Calculated properties

formula  space group  case  measured  theory  remark  result
Hf2NiPt9  P4/mmm, No. 123  -  -  r2SCAN + spin-orbit coupling  -  orbital moment μ_L of Ni for b-axis magnetisation 0.050 μB; Ni orbital moment for magnetization along the a axis 0.071 μB
Ba2FeN2  C2/m  -  -  r2SCAN  -  average Bader volume of Ba 27.3 Å^3; average Bader volume of Fe 16.5 Å^3; average Bader volume of N 17.4 Å^3
Li on BeTe(110)  -  -  -  r2SCAN  -  energy per unit interface area -2.87 J/m^2
trigonal Ba5Ta4O15(0001)/hexagonal GaN(11-20) heterojunction  -  -  -  r2SCAN+rVV10 with HSE06 band edges  -  VBM of Ba5Ta4O15 relative to GaN -1.66 eV; CBM of Ba5Ta4O15 relative to GaN -0.507 eV
AlPaTiO6  P-31c, No. 163  -  -  r2SCAN  -  electron occupation of the 3p subshell per aluminum atom 0.6; mean energy of the filled aluminum 3p states measured from the valence band edge -3.76 eV; electron occupation of the 6d subshell per protactinium atom 1.5; mean energy of the filled protactinium 6d states measured from the valence band edge -3.33 eV; electron occupation of the 5f subshell per protactinium atom 1.4; mean energy of the filled protactinium 5f states measured from the valence band edge -1.88 eV
CrFeGe  P-3m1, No. 164  -  -  r2SCAN  -  magnetic moment 0.3 μB/atom
4H-carborundum  -  O_i-S_C pair  -  HSE06  S_C–O_i(+2) is lower with its parts further apart  E_b (E_F at the VBM, > 0 is attractive) -0.45 eV
lithium calcium germanate  I-42m, No. 121  -  -  HSE06  -  computed band gap E_g 6.2 eV
Ag2ZnSiO4  Pc, No. 7  hole carriers  -  HSE06 + spin-orbit coupling  -  (PF/τ)_max (300 K) 15 ×10¹⁰ W/(m K² s); (PF/τ)_max (600 K) 19 ×10¹⁰ W/(m K² s); (PF/τ)_max (900 K) 19 ×10¹⁰ W/(m K² s)
KGeWO5  C2/c, No. 15  -  -  r2SCAN+U  -  electron effective mass along the c axis 0.79 mₑ; conduction-band effective mass along b 5.4 mₑ; electron effective mass perpendicular to the bc plane 9.6 mₑ
orthorhombic barium silicide  Pnma, No. 62  -  -  HSE06 + spin-orbit coupling  -  intrinsic Seebeck coefficient at 600 K with DOS scattering 353 μV/K; intrinsic Seebeck coefficient at 900 K with DOS scattering 214 μV/K
Cs4YF7  C2/m, No. 12  -  -  r2SCAN  -  conduction-band effective mass along b 0.49 mₑ; electron mass 11° off the ab-plane normal 0.61 mₑ; electron mass 11° off the a-axis 0.71 mₑ
ScTa2In3  Cmmm, No. 65  -  -  r2SCAN  -  computed band gap E_g 0.0 eV
GeSeS  P-4m2  -  GeSeS (β): density = 3.6 g/cm³ (after shock compression)  rev-vdW-DF2  -  a-axis lattice constant 3.610 angstrom; c lattice constant 11.01 angstrom; density 4.250 g/cm³; mean NN distance 2.337 angstrom
Ti4Pt4Sn3Si  P-43m  -  -  r2SCAN  -  orientationally averaged effective hole mass (harmonic average) 0.688 mₑ; VRH shear modulus G 66.33 GPa; E_VRH 174.5 GPa; maximum zone-centre phonon frequency ω_max of the modelled cell 318.7 1/cm; formation energy referenced to the F-43m phases of TiPtSn and TiPtSi 14.70 meV atom⁻¹; Poisson's ratio (Voigt–Reuss–Hill average) 0.316
Ir2Zn2B  P4/mbm, No. 127  V_Zn[0], calculated in a cell of 40 atoms  -  PBEsol  -  DOS near E_F (about ±0.4 eV) 0.337 states/eV per atom
Zn2MnTa2O8  C2/c, No. 15  -  -  r2SCAN+U  without LO-TO splitting  top zone-centre optical mode 849 1/cm
yttrium scandium gallium garnet  Ia-3d, No. 230  (100)-oriented surface  -  r2SCAN  may be polar  specific surface energy 2.1 J/m^2
Cs2LaCeS4  P2/m  -  -  r2SCAN+rVV10  -  E_hull 3 meV atom⁻¹; atomisation energy per atom 4.97 eV per atom; density 4.38 g/cm³
La2Cu3Zn  Fmmm, No. 69  -  -  r2SCAN  -  electron occupation of the 5d subshell per lanthanum atom 2.5; occupied La 5d band centre relative to E_F -2.16 eV; electron occupation of the 4f subshell per lanthanum atom 0.2; occupied La 4f band centre relative to E_F -1.66 eV; electron occupation of the 3d subshell per copper atom 9.7; occupied Cu 3d band centre relative to E_F -3.20 eV
La2Mg3Pd2Al  Cm, No. 8  -  -  r2SCAN  -  B_0 62 GPa
Nb3Mn8In  Cm, No. 8  -  -  r2SCAN  -  B_0 88 GPa
V3Mn4Ga  R-3m, No. 166  -  -  PBEsol+DMFT at 600 K with a fixed double counting, paramagnetic  -  paramagnetic DMFT band gap 0.0 eV; m*/m_band (DMFT) 1.90; DMFT electronic specific heat coefficient per formula unit 39.6 mJ/(mol K²); largest equal-time local moment ⟨m_z²⟩^(1/2) from dynamical mean-field theory (DMFT) 2.23 μB; largest long-lived local moment of the paramagnet along a single axis from dynamical mean-field theory 0.80 μB
Fe3GeTe2  P63/mmc  -  -  r2SCAN+rVV10  -  DOS near E_F (about ±0.4 eV) 0.495 states/eV per atom; spin polarization near the Fermi level -1.24 %; VRH shear modulus G 23.23 GPa; E_VRH 60.16 GPa; single-crystal elastic constant C11 145.9 GPa; single-crystal elastic constant C12 83.03 GPa